formula; space group; theory; estimated depth of Ce³⁺'s 5d level below the conduction band [eV]
GaLaSrO4; P2_12_12_1; r²SCAN+U, at the ground state's structure; -0.15
Y3Rb2BO4N2; R-3m; PBEsol, at the ground state's structure; 0.56